r2SCAN run on orthorhombic BiSbSe₃ (space group #62), temperature: 300, carriers: electrons, doping: 19 finished: electron drift mobility along the second-best axis at T = 300 K from AMSET = 31 cm²/Vs, polar optical phonon (POP) fraction of intrinsic electron scattering at 300 K = 98 %, Fröhlich scattering rate for electrons in the pristine material at 300 K = 103.6 per ps, μn from AMSET at 300 K and 10¹⁹ electrons/cm³ = 53 cm²/Vs, n-type electrical conductivity from AMSET at a carrier density of 10¹⁹ cm⁻³ and T = 300 K = 84 S/cm, n-type PF_max at 300 K (AMSET, best axis) = 14.9 μW/(cm K²)